Calculated properties

According to r2SCAN+U and HSE06, VO2 (space group C2/c, no. 15) has a centre of the most intense infrared absorption band of 565 cm-1, an integrated IR intensity (strongest peak) of 561 km/mol, a combined IR intensity of all vibrational modes of 4589 km/mol and a highest polar LO phonon frequency of 875 cm-1.

At the DFT-r2SCAN level, SmPdSi (space group Pnma) shows an enthalpy of formation of -0.98 eV atom⁻¹.

At the r2SCAN+rVV10 level, the (100) surface of CsRbMgCd2Te4 (space group Ima2) shows a surface ionisation energy of 3.21 eV.

According to DFT-r2SCAN, Sr3AsIBr2 (space group P4/mmm, no. 123) has an electron band mass of 0.37 m₀.

According to r2SCAN+rVV10 with HSE06 band edges, the titanium(0001)/1L germanium selenide junction (remark: the sheet didn't stay whole; this method failed a lab check: a barrier's change between two contacts, against spectra) has an n-type Schottky barrier height of 1.127 eV and a p-type Schottky barrier height of 0.743 eV.

At the r2SCAN+rVV10 level, Sr4LaY3Te8 (space group R-3m, no. 166) shows a 5p-projected electron count per Te site in the occupied bands of 4.9 and a centre of gravity of the occupied Te 5p states with respect to the Fermi energy of -4.09 eV.

According to r2SCAN+U, AgCuO2 (space group P6_3/mmc, no. 194) has a 4d-projected electron count per Ag site in the occupied bands of 9.7, a centroid of the occupied Ag 4d PDOS (E_VBM = 0) of -3.66 eV, a 3d-projected electron count per Cu site in the occupied bands of 9.0, a centroid of the occupied Cu 3d PDOS (E_VBM = 0) of -4.95 eV, a 2p-projected electron count per O site in the occupied bands of 5.0 and a centroid of the occupied O 2p PDOS (E_VBM = 0) of -3.56 eV.

According to vdW-DF3-opt2, ScZrRuCu (space group P4mm) has a calculated electronic band gap of 0.00 eV.

According to DFT-r2SCAN, CsY(SeO3)2 (space group Pa-3, no. 205) has a nearest-neighbour Se–O distance of 1.70 Å, a nearest-neighbour Y–O distance of 2.26 Å and a nearest-neighbour Cs–O distance of 3.26 Å.

According to DFT-r2SCAN, EuCr2B6 (space group Immm) has a Eu 5d projected DOS at the Fermi level (states/eV per Eu atom) of 0.23, a Eu 4f projected DOS at the Fermi level (states/eV per Eu atom) of 0.63, a Cr 3d projected DOS at the Fermi level (states/eV per Cr atom) of 0.90 and a B 2p projected DOS at the Fermi level (states/eV per B atom) of 0.11.

At the r2SCAN+rVV10 level, BaAu2Te2 (space group Pnma, no. 62) shows an energy offset between the first and second valence bands of 0.02 eV.

According to DFT-r2SCAN, LaRh3Si2 (space group Imma, no. 74) has a T_c (μ* = 0.10) of 0.00 K and a T_c (μ* = 0.16) of 0.00 K.

According to r2SCAN+rVV10, Cs2CuBr4 (space group P4/mmm, no. 123) has an electron band mass of 38.00 m₀.

At the DFT-r2SCAN level, the 193Ir Mössbauer spectrum of La2Ir4ZnSb3 (space group P-4m2) shows an average isomer shift relative to Ir metal of -0.55 mm/s.

According to r2SCAN and r2SCAN+rVV10, MgHg3Te4 (space group Pmn2_1, no. 31) has a highest polar LO phonon frequency of 259 cm-1.

According to r2SCAN+rVV10, LiI7 (space group P-1, no. 2) has a calculated smallest direct gap including spin–orbit coupling (SOC) of 1.08 eV.

According to DFT-r2SCAN, Zr6MnAs2 (space group P-62m, no. 189) has an enthalpy of formation of -0.71 eV atom⁻¹.

At the M06-HF level, Pb2HfO4 (space group I4/mmm, no. 139) (P = 12 GPa) shows a calculated electronic band gap of 8.96 eV.

According to r2SCAN with HSE06 band edges, an interstitial hydrogen atom in Tm6UO12 (space group R-3, no. 148) (remark: further charges may be stable) has a ZPL position for hole capture by a center of charge 0 of 2.68 eV, a structural relaxation energy after a defect of charge 0 captures a hole of 0.72 eV, an average vibrational quantum for hole capture by a center of charge 0 of 77 meV, a lower bound on the Huang–Rhys factor S for hole capture in charge state 0 of 9.4, a classical nonradiative hole-trapping barrier (defect charge 0 before capture) of 1.34 eV and a PL peak position for radiative hole capture by the 0 charge state of 1.96 eV.

At the PET-OMAD-S (machine-learned potential) level, BaSr3Zr4O12 (space group P-42m, no. 111) (under biaxial strain of +1% in the (001) plane, other dimensions fixed) shows a strain-induced change in total energy of 2.744 meV per atom and an average in-plane stress (tensile positive) of 3.096 GPa.

According to MACE-MPA-0+D3(BJ) (machine-learned potential), TiSiO4 (space group Pmc2_1, no. 26) has a lowest q = 0 optical phonon frequency ν_opt (minus sign if imaginary) of 96.28 cm-1.

According to r2SCAN+rVV10 and r2SCAN, InAlP2S8 (space group P222, no. 16) has a main Raman peak position of 150 cm-1, a percentage of the total Raman spectral area in the strongest line of 21, a differential Raman cross section per unit volume of the strongest line of 410 ×10⁻⁹ per cm per sr, a Raman efficiency (total) of 1900 ×10⁻⁹ per cm per sr and a mean optical dielectric constant of 3.89.

According to r2SCAN+rVV10 with HSE06 band edges, antimony(0001) on an olivine-type magnesium orthosilicate (100) substrate has an n-type Schottky barrier height of 4.23 eV.

At the DFT-HSE06 level, the (001) surface of AuSeO3 (space group P-1) (ending in half a plane of Au over O, from the bulk band edges) shows a surface ionisation energy of 7.39 eV.